NaInBiSb3 [Pnma], temperature: 600, bands: hse06, doping: 19 by Boltzmann transport with scattering in proportion to the density of states (r2SCAN's bands fitted to HSE06's, with spin-orbit coupling) => Seebeck coefficient with 10¹⁹ electrons per cm³ at 600 K, with scattering in proportion to the density of states -212 μV/K, Seebeck coefficient with 10¹⁹ holes per cm³ at 600 K, with scattering in proportion to the density of states 257 μV/K